1. AsSe3Te2Y6 in C2/m: r²SCAN+rVV10 R at λ = 450 nm 17 %, R at λ = 550 nm 20 %, R at λ = 633 nm 39 %, R at λ = 650 nm 44 %
2. AcCe2Cs3S6 in C2/m: r²SCAN+rVV10 shifted to the HSE06 gap long-wavelength refractive index 1.98, electronic part of the relative permittivity (εel) 3.93, optical constant n at 589 nm 2.03, birefringence in the long-wavelength limit 0.061, birefringence value (Δn) at λ = 589 nm 0.070, Abbe number Vd 26
3. Pm-3m CoAl(100)/P4/mbm Ta3B2(100) interface: r²SCAN+rVV10 work of separation 6.88 J/m², d_min (film–substrate) 1.99 Å, Φ(CoAl) − Φ(Ta3B2) 0.662 eV
4. C8H9IO2 in Cmc2_1: HSE06 theoretical minimum vertical gap between the valence and conduction bands 4.70 eV, bandgap calculated with spin–orbit coupling (SOC) 4.46 eV, theoretical Eg^dir (with SOC) 4.65 eV
5. Zr6CoSi2 in P-62m: r²SCAN free-carrier plasma energy without interband screening 3.41 eV, minimum unscreened plasma energy over polarizations 2.63 eV, lowest-energy plasmon 17.16 eV, plasmonic quality factor −ε1/ε2 at 633 nm 0.04, solar absorptance of an opaque sample 42 %, daylight transmittance of a 10 nm film 23 %
6. antifluorite rubidium oxide in Fm-3m: r²SCAN+rVV10 G-modulus 11.6 GPa, Young's modulus (Y) 30.8 GPa, Poisson's ratio σ 0.33, ρ 4.14 g/cc, bulk modulus 30.2 GPa, elastic anisotropy index Aᵁ 3.5 [measured: density 4 g/cm³]
7. gallium arsenide, +4.5% shear strain between [001] and [110]: GFN1-xTB (tight binding) lowest optical phonon frequency at Γ (imaginary shown as negative) 204.1 1/cm
8. C11H12F3NO2 in P21: r²SCAN+rVV10 Bader volume averaged over C sites 9.4 Å³, Bader volume averaged over H sites 6.5 Å³, Bader volume averaged over O sites 15.3 Å³, Bader volume averaged over N sites 8.8 Å³, Bader volume averaged over F sites 15.5 Å³
9. Ba2Ir3PdSb4 in P-4m2: r²SCAN real part of the dielectric function at 633 nm -2.4, imaginary dielectric function ε2(633 nm) 8.5
10. C12H26N6O8 in P-1: r²SCAN+rVV10 hull distance 77 meV atom⁻¹, E_coh 4.48 eV atom⁻¹, ρ 1.56 g/cc
11. glassy Ta0.7Si0.3O2.35: r²SCAN+rVV10 (remark: a learned potential made the glass) mass density 6.036 g/cc, Young's modulus (Y) 91.143 GPa, mean coordination of the cations 5.139, mean nearest-neighbour bond distance 1.866 Å, formation energy E_f -3.008 eV atom⁻¹
12. K2LaO6Re in Fm-3m: r²SCAN Bader volume averaged over K sites 18.6 Å³, Bader volume averaged over La sites 18.4 Å³, Bader volume averaged over Re sites 8.5 Å³, Bader volume averaged over O sites 15.1 Å³
13. AlCa3O in Pm-3m: HSE03 bulk modulus 53 GPa
14. AuFeRh in P4/nmm: LDA magnetic moment per atom 0.94 μ_B/atom
15. Ba3HfNb4O15 in P4bm: r²SCAN+rVV10 mean atomic volume 14.0 Å^3/atom
16. La2MgO6Pd in P2_1/c: HSE06 theoretical bandgap 3.42 eV
17. CePdSb2 in P4/nmm: r²SCAN bare plasma frequency ωpl 2.79 eV, vF,rms 3.20 ×10⁵ m/s, interconnect figure of merit ρλ 23.9 ×10⁻¹⁶ Ω m², ħω_p,min 1.58 eV, largest intraband plasma frequency 3.23 eV, figure of merit ρλ along the optimal transport axis 18.4 ×10⁻¹⁶ Ω m²
18. hexagonal tungsten carbide: rev-vdW-DF2 enthalpy of formation -0.22 eV atom⁻¹ [measured: formation enthalpy -38.1 kJ/mol, or -0.197 eV/atom (hexagonal, 298 K, error above 10%)]
19. bulk Janus 2H-molybdenum sulfide selenide: HSE06 + spin-orbit coupling 900 K thermoelectric power (TEP) without doping -93 uV/K
20. Cl5FOsRb2 in I4mm: r²SCAN+rVV10 electron effective mass m* 31.00 mₑ
21. SnY2Zn3 in Fmmm: r²SCAN total spin magnetic moment with spin-orbit coupling 0.39 μB per formula unit
22. Zr2SeS3 in C2/m, (40-1) surface, ending in Se over S, Zr and S: r²SCAN+rVV10 isotropic part of the surface stress tensor (positive for tension) 0.2 N/m
23. two-layer CuInP2Se6: r²SCAN+rVV10 (remark: this method failed a lab check: work of separation) work of separation 0.292 J/m²
24. CrVMoO7 in P-1, at 300 K: r²SCAN+U third- to second-order force ratio F3/F2 in percent at classical thermal displacements 14